Calculated properties

[PET-OMat-S (machine-learned potential)] As1 In2 Sb1 (I2_12_12_1): volume of the conventional unit cell = 1054 Å³, number of atoms in the cell = 32
[DFT-LDA] HfCu2Zn intermetallic (P4/mmm): volume of the conventional unit cell = 57.03 Å³, number of atoms in the cell = 4
[PET-OMat-S (machine-learned potential)] magnesium nickel silicide (MgNi2Si3) (I4/mmm): volume of the conventional unit cell = 344.2 Å³, number of formula units Z = 4
[revPBE] nickel copper silicide (NiCuSi) (F-43m): volume of the conventional unit cell = 165.3 Å³, number of formula units Z = 4
[PBEsol+D3] zinc-blende CdTe (F-43m): volume of the conventional unit cell = 269.5 Å³, number of atoms in the cell = 8
[GGA-PBEsol] Ag3AuGa3 intermetallic (Amm2): volume of the conventional unit cell = 470.5 Å³, number of formula units Z = 4
[GFN1-xTB (tight binding)] Al1 As5 B4 (R3m): volume of the conventional unit cell (hexagonal axes, 30 atoms) = 437.7 Å³
[r2SCAN+rVV10] Cl1 F2 Ge1 K1 (P2_1/m): volume of the conventional unit cell (Z = 2) = 211.1 Å³
[HSEsol] rock-salt EuTe: volume of the conventional unit cell (8 atoms) = 280.0 Å³
[r2SCAN+U+rVV10] potassium calcium manganese bromide (K2CaMnBr6) (R-3): volume of the conventional unit cell (hexagonal axes, Z = 3) = 941.7 Å³, volume per atom = 31.39 Å³
[HSE06 hybrid DFT] Li2 O4 Si1 Sr1 (I-42m): volume of the conventional unit cell (Z = 2) = 177.9 Å³, volume per atom = 11.12 Å³
[r2SCAN meta-GGA] Mg5Hg3Ga2 intermetallic (P4/mmm): volume of the conventional unit cell = 198.1 Å³, number of formula units Z = 1, volume per atom = 19.81 Å³
[HSE06 hybrid DFT] manganese silicide (Mn5Si3) (P6_3/mcm): volume of the conventional unit cell (16 atoms) = 219.5 Å³
[r2SCAN+rVV10] gold selenide (Au2Se3) (Fdd2): volume of the conventional unit cell (Z = 8) = 1127 Å³
[r2SCAN meta-GGA] silver scandium zirconium sulfide (Ag3Sc3ZrS8) (R-3m): volume of the conventional unit cell (hexagonal axes, Z = 3) = 927.0 Å³
[r2SCAN meta-GGA] Ti12In2TlSn intermetallic (P-6m2): volume of the conventional unit cell (Z = 1) = 287.4 Å³, volume per atom = 17.96 Å³
[MACE-MPA-0 (machine-learned potential)] Ca2In3 intermetallic (Fdd2): volume of the conventional unit cell = 1142 Å³, number of atoms in the cell = 40, volume per atom = 28.56 Å³
[PET-OMAD-S (machine-learned potential)] HfTa2Nb2C5 (Imm2): volume of the conventional unit cell (20 atoms) = 223.9 Å³
[r2SCAN meta-GGA] NiHf (P21/m): volume of the conventional unit cell (4 atoms) = 63.91 Å³
[GGA-PBEsol] Ge1 Pt1 Se1 Te1 (P4/mmm): volume of the conventional unit cell = 83.04 Å³, number of atoms in the cell = 4
[r2SCAN meta-GGA] Ge3 Te4 (Fd-3m): volume of the conventional unit cell (56 atoms) = 1724 Å³
[GGA-PBE] VOs2Al intermetallic (Fm-3m): volume of the conventional unit cell = 217.9 Å³, number of atoms in the cell = 16
[r2SCAN meta-GGA] PbP2O6 (C2): volume of the conventional unit cell (18 atoms) = 285.8 Å³, volume per atom = 15.88 Å³
[SevenNet-l3i5 (machine-learned potential)] O1 Se3 Zn4 (Amm2): volume of the conventional unit cell = 340.8 Å³, number of atoms in the cell = 16, volume per atom = 21.30 Å³
[r2SCAN meta-GGA] silver mercury fluoride (AgHgF3) (R3c): volume of the conventional unit cell (hexagonal axes, 30 atoms) = 436.5 Å³, volume per atom = 14.55 Å³
[r2SCAN+D3(BJ)] C2 F6 Mg1 O6 S2 (R-3): volume of the conventional unit cell (hexagonal axes) = 657.5 Å³, number of formula units Z = 3, volume per atom = 12.89 Å³
[r2SCAN meta-GGA] MnCoGe (P4/nmm): volume of the conventional unit cell (Z = 2) = 82.26 Å³, volume per atom = 13.71 Å³
[r2SCAN meta-GGA] cesium rubidium palladium hydride (CsRb3Pd2H4) (Amm2): volume of the conventional unit cell = 492.7 Å³, number of formula units Z = 2
[HSE12] B1 C2 Zn2 (I4/mmm): volume of the conventional unit cell (Z = 2) = 106.8 Å³
[r2SCAN meta-GGA] cesium thallium gallium fluoride (Cs2TlGaF6) (Fm-3m): volume of the conventional unit cell (Z = 4) = 768.4 Å³
[GGA-PBEsol] rock-salt ZrN: volume of the conventional unit cell = 94.34 Å³, number of formula units Z = 4, volume per atom = 11.79 Å³
[r2SCAN+rVV10] sodium cadmium selenide (Na2CdSe2) (Ibam): volume of the conventional unit cell (Z = 4) = 510.2 Å³